DFT results

* In2AlGaAs4 (space group P3m1): DFT-PBEsol cell volume 203.6 Å³, number of formula units Z 1
* W2S3Se (space group Pm): rev-vdW-DF2 unit cell volume 224.1 Å³, number of formula units Z 2, volume per atom 18.67 Å³
* LiMgGa2 (space group I4/mmm): DFT-r2SCAN unit cell volume 134.8 Å³, number of formula units Z 2
* YSi2 (space group C2/m): DFT-r2SCAN cell volume V (12 atoms) 237.6 Å³
* FePS3 (space group C2/m): rev-vdW-DF2 (remark: not the ground state) unit cell volume 375.8 Å³, number of formula units Z 4
* TiNb2Ir9 (space group P4/mmm): DFT-r2SCAN conventional cell volume (Z = 1) 175.7 Å³, volume per atom 14.64 Å³
* Tl5GaBr6 (space group C2/m): r2SCAN+rVV10 unit cell volume 836.6 Å³, number of formula units Z 2
* W4Ni (space group I4/m): MEAM (force field) (remark: doubtful: it relaxed to a cell whose proportions differ from the given one's by over 8%) cell volume (10 atoms) 147.8 Å³, volume per atom 14.78 Å³
* W3Ni3C (space group Fd-3m): DFT-r2SCAN unit-cell volume 1332 Å³, number of formula units Z 16
* eta-MgZn2: DFT-r2SCAN unit cell volume (Z = 4) 191.4 Å³
* MgPt2In (space group I4/mmm): SCAN+rVV10 volume of the conventional unit cell (8 atoms) 127.1 Å³
* Zn2FeScO5 (space group P63mc): r2SCAN+U volume of the conventional unit cell 208.1 Å³, number of atoms in the cell 18, volume per atom 11.56 Å³